{"formula": "SrZnF4", "sg": "I41/a", "case": "(101) surface, ending in F over Zn, from the bulk band edges", "xc": "r2SCAN", "surface ionization potential (IP) [eV]": 8.7}
{"formula": "(110) barium gallate surface", "sg": "Pna21", "xc": "r2SCAN", "surface ionization potential (IP) [eV]": 5.1}
{"formula": "(001) CsYbI3 surface", "sg": "Pnma", "case": "8.3-Å-thick slab", "xc": "HSE06", "remark": "4f levels left out", "surface ionization potential (IP) [eV]": 6.7}
{"formula": "(010) Ba2YGaTe5 surface", "sg": "Cmc21", "case": "top layer half a layer of Te, then Te, from the bulk band edges", "xc": "r2SCAN+rVV10", "surface ionization potential (IP) [eV]": 5.6}
{"formula": "(11-20) Cd2SnS2Se surface", "sg": "P3m1", "case": "9.9-Å-thick slab", "xc": "WC", "surface ionization potential (IP) [eV]": 4.7}
{"formula": "(11-1) Cu2ZnSiSe3S surface", "sg": "Cm", "case": "top layer Cu, then Se, from the bulk band edges", "xc": "HSE06", "surface ionization potential (IP) [eV]": 6.0}
{"formula": "(10-11) NaGdSe2 surface", "sg": "R-3m", "case": "top layer half a layer of Na, then Se, from the bulk band edges", "xc": "r2SCAN+rVV10", "surface ionization potential (IP) [eV]": 5.2}
{"formula": "(010) In3AlN2As2 surface", "sg": "Cm", "case": "9.1-Å-thick slab", "xc": "HSE06", "surface ionization potential (IP) [eV]": 5.0}
{"formula": "(110) Ba3TiS5 surface", "sg": "I4/mcm", "case": "top layer Ba, then 2 S, from the bulk band edges", "xc": "HSE06", "surface ionization potential (IP) [eV]": 4.8}
{"formula": "(001) K2MgH4 surface", "sg": "I4/mmm", "case": "13.4-Å-thick slab", "xc": "PBEsol+D3(BJ)", "surface ionization potential (IP) [eV]": 3.6}
{"formula": "(021) AsTeS3 surface", "sg": "P21/c", "case": "top layer S, then S and As2S, from the bulk band edges", "xc": "HSE06", "surface ionization potential (IP) [eV]": 5.4}
{"formula": "(010) Cu2CdGeTe2S2 surface", "sg": "Pmn21", "xc": "r2SCAN", "surface ionization potential (IP) [eV]": 5.1}
{"formula": "CuAu-ordered InAlAs2", "sg": "P-4m2", "case": "(112) surface, ending in As over InAl, from the bulk band edges", "xc": "r2SCAN+rVV10", "surface ionization potential (IP) [eV]": 5.3}
{"formula": "(001) Pb3SeTe2 surface", "sg": "Immm", "case": "13.4-Å-thick slab", "xc": "r2SCAN", "surface ionization potential (IP) [eV]": 4.8}
{"formula": "LiCa2CuN2", "sg": "P42/mnm", "case": "(101) surface", "xc": "r2SCAN", "surface ionization potential (IP) [eV]": 2.6}
{"formula": "(010) AgZnInTe3 surface", "sg": "Cm", "case": "top layer AgZnInTe3, then AgZnInTe3, from the bulk band edges", "xc": "r2SCAN+rVV10", "surface ionization potential (IP) [eV]": 5.0}